{"formula": "monoclinic Cd8S6TeSe", "sg": "Pm, monoclinic", "xc": "DFT-LDA", "theoretical VBM–CBM gap [eV]": 0.72}
{"formula": "CdCr2TiO6", "sg": "R3", "xc": "DFT (PBEsol)", "C33 [GPa]": 247.5, "C44 [GPa]": 82.73, "largest on-site spin moment [Bohr magnetons]": 2.515, "isotropic Poisson ratio (VRH)": 0.328, "longitudinal wave speed c_L in a polycrystal [km s⁻¹]": 7.280, "v_t (polycrystal) [km s⁻¹]": 3.687}
{"formula": "hexagonal NaSrSb", "sg": "P63/mmc, hexagonal", "xc": "DFT-LDA", "bulk modulus K [GPa]": 33}
{"formula": "ZrRhIn2", "sg": "Cmcm", "xc": "r2SCAN meta-GGA", "mean Bader atomic volume of zirconium [Å3]": 16.2, "mean Bader atomic volume of rhodium [Å3]": 21.4, "mean Bader atomic volume of indium [Å3]": 21.3}
{"formula": "tetragonal RuAl8", "sg": "I4/mmm, tetragonal", "xc": "r2SCAN meta-GGA", "wavelength of the dip in reflectivity [nm]": 460, "reflectivity at the dip wavelength [%]": 64}
{"formula": "LaPt4Zn", "sg": "Cmmm", "xc": "r2SCAN meta-GGA", "per-atom electron population of the occupied Zn(3d) states": 10, "mean energy of the filled zinc 3d states measured from the Fermi level [eV]": -7.23}
{"formula": "orthorhombic sodium cuprate(III)", "sg": "Amm2, orthorhombic", "case": "(100) face", "xc": "r2SCAN+U", "surface ionization potential [eV]": 2.48}
{"formula": "monoclinic NaSc7C6", "sg": "P21, monoclinic", "case": "long dopant–dopant distance", "xc": "DFT (PBEsol)", "theoretical widest band gap in the vicinity of the Fermi level [eV]": 0.299, "theoretical HOMO-LUMO gap [eV]": 0.000}
{"formula": "triclinic C16H17N3O4", "sg": "P-1, triclinic", "xc": "r2SCAN+rVV10", "per-atom electron population of the occupied C(2p) states": 2.8, "mean energy of the filled carbon 2p states measured from the valence band edge [eV]": -4.79, "per-atom electron population of the occupied H(1s) states": 0.7, "mean energy of the filled hydrogen 1s states measured from the valence band edge [eV]": -5.78, "per-atom electron population of the occupied O(2p) states": 4.6, "mean energy of the filled oxygen 2p states measured from the valence band edge [eV]": -3.67}
{"formula": "rhombohedral As2TeSe2", "sg": "R-3m, rhombohedral", "xc": "r2SCAN+rVV10", "bulk modulus K [GPa]": 39}
{"formula": "beta-NaFeO2-type lithium iron(III) oxide", "xc": "r2SCAN+U", "lithium phonon band centre [cm^-1]": 406, "iron phonon band centre [cm^-1]": 269, "oxygen phonon band centre [cm^-1]": 435}
{"formula": "monoclinic strontium metaphosphate", "sg": "P21/c, monoclinic", "case": "(011) face, O-terminated, with PO2 beneath, from the bulk band edges", "xc": "HSE06 hybrid DFT", "surface ionization potential [eV]": 9.14}
{"formula": "orthorhombic HfRhZn", "sg": "Cmcm, orthorhombic", "xc": "r2SCAN meta-GGA", "theoretical fundamental gap including spin–orbit effects [eV]": 0.00}
{"formula": "triclinic ZnGa2Te2Se2", "sg": "P1, triclinic", "case": "temperature: 600 K", "xc": "r2SCAN+rVV10", "third- to second-order force ratio F_3/F_2 in percent at classical thermal displacements": 26, "four-phonon scattering as a percentage of all scattering of heat-carrying phonons": 14, "100 × κ_C/(κ_P + κ_C)": 3}
{"formula": "orthorhombic Ta2Pd3Se8", "sg": "Pbam, orthorhombic", "case": "substitutional bromine impurity at the selenium site, Wyck. 4h, x/a = 0.07, y/b = 0.38, z/c = 0.5, allowed chemical potentials that minimize the defect's E_f", "xc": "r2SCAN with HSE06 band edges", "formation energy (E_F = E_g/2) [eV]": 0.50}
{"formula": "monoclinic Y2Mo2Ge2C", "sg": "C2/m, monoclinic", "xc": "r2SCAN meta-GGA", "shear modulus [GPa]": 73.1, "Young's modulus (Y) [GPa]": 186, "Poisson ratio": 0.27, "crystal density [g/cm^3]": 6.91, "B [GPa]": 136, "A^U": 0.60}
{"formula": "hexagonal LaYMg14", "sg": "P-6m2, hexagonal", "xc": "r2SCAN meta-GGA", "ρλ product along the least favorable axis [×10⁻¹⁶ Ω m²]": 26.6}
{"formula": "tetragonal Nb2Sn", "sg": "I4/mmm, tetragonal", "xc": "r2SCAN meta-GGA", "energy below which phonons contribute half of the electrical resistivity at 77 K [meV]": 18}
{"formula": "rhombohedral Tl2ZnSnBr6", "sg": "R-3, rhombohedral", "xc": "r2SCAN+rVV10", "mean energy of the filled tin 5s states measured from the valence band edge [eV]": -5.10, "per-atom electron population of the occupied Sn(5p) states": 1.4, "per-atom electron population of the occupied Br(4p) states": 5.4, "mean energy of the filled bromine 4p states measured from the valence band edge [eV]": -2.38}
{"formula": "cubic Cd4As2Br3", "sg": "Pa-3, cubic", "xc": "MS2", "formation energy from the elements [eV atom⁻¹]": -0.47}
{"formula": "tetragonal VNi3(101) deposited on cubic InAs(110)", "xc": "r2SCAN+rVV10", "remark": "this method failed a lab check: work of separation", "interface separation energy [J/m^2]": 3.28}
{"formula": "tetragonal In(101) deposited on orthorhombic TaB(001)", "xc": "r2SCAN+rVV10", "interface separation energy [J/m^2]": 2.54, "shortest distance across the interface [Å]": 2.40, "contact potential V_c [eV]": 0.321}
{"formula": "cubic lead(IV) sulfide", "sg": "Pa-3, cubic", "case": "holes", "xc": "HSE06 + SOC", "maximum power factor per unit relaxation time (PF/τ) at 300 K [×10¹⁰ W/(m K² s)]": 5.4, "maximum power factor per unit relaxation time (PF/τ) at 600 K [×10¹⁰ W/(m K² s)]": 16, "maximum power factor per unit relaxation time (PF/τ) at 900 K [×10¹⁰ W/(m K² s)]": 30}
{"formula": "orthorhombic Ga2STe2", "sg": "Imm2, orthorhombic", "case": "neutral sulfur self-interstitial, 35-atom supercell, referenced to the pure elements", "xc": "PET-OMat-S (machine-learned potential)", "energy of formation [eV]": 0.98}
{"formula": "NdRuO3", "sg": "Pnma", "xc": "r2SCAN meta-GGA", "remark": "4f levels left out", "theoretical VBM–CBM gap [eV]": 0.26}
{"formula": "orthorhombic ZrGeTe3", "sg": "Fdd2, orthorhombic", "xc": "r2SCAN+rVV10", "formation energy from the elements [eV atom⁻¹]": -0.60}
{"formula": "triclinic ZnSi2Bi2", "sg": "P1, triclinic", "xc": "r2SCAN+rVV10", "crystal density [g/cm^3]": 7.06, "energy relative to competing phases [meV/atom]": 69, "cohesive energy [eV atom⁻¹]": 3.21, "DOS at E_F [per eV per atom]": 0.15}
{"formula": "tetragonal Zr2N", "sg": "I41/amd, tetragonal", "xc": "r2SCAN meta-GGA", "shear modulus [GPa]": 92.2, "Young's modulus (Y) [GPa]": 234, "Poisson ratio": 0.27, "crystal density [g/cm^3]": 6.62, "B [GPa]": 168, "A^U": 0.16}
{"formula": "SrSn3Se4", "sg": "Pm", "xc": "r2SCAN+rVV10", "shear modulus [GPa]": 20, "Young's modulus (Y) [GPa]": 49}
{"formula": "tetragonal V4Fe5Al", "sg": "P4/mmm, tetragonal", "xc": "r2SCAN meta-GGA", "maximum sphere-projected spin moment [Bohr magnetons]": 2.38}
{"formula": "orthorhombic Ti3CuO", "sg": "Cmcm, orthorhombic", "xc": "r2SCAN meta-GGA", "per-atom electron population of the occupied Ti(3d) states": 2.9, "mean energy of the filled titanium 3d states measured from the Fermi level [eV]": -1.78, "per-atom electron population of the occupied Cu(3d) states": 9.6, "mean energy of the filled copper 3d states measured from the Fermi level [eV]": -3.73, "per-atom electron population of the occupied O(2p) states": 4.9, "mean energy of the filled oxygen 2p states measured from the Fermi level [eV]": -7.80}
{"formula": "Cu(001)/bixbyite-structured In2O3(110) interface", "xc": "r2SCAN+rVV10", "remark": "this method failed a lab check: a work of adhesion's change between two substrates", "work of interfacial separation per unit area [J/m^2]": 1.67, "effective work of adhesion min(W_sep, 2γ_metal) [J/m^2]": 1.67, "Young's contact angle [degrees]": 100}